triclinic BaAg2VSe3S in P1, #1 by r2SCAN+rVV10 → electric field gradient (EFG) V_zz at barium nuclei -3.39 ×10²¹ V/m², (V_xx − V_yy)/V_zz at the Ba site 0.77, magnitude of the Ba quadrupole coupling constant 19.3 MHz, highest nuclear quadrupole resonance frequency of barium 10.6 MHz, electric field gradient (EFG) V_zz at vanadium nuclei -3.36 ×10²¹ V/m², (V_xx − V_yy)/V_zz at the V site 0.22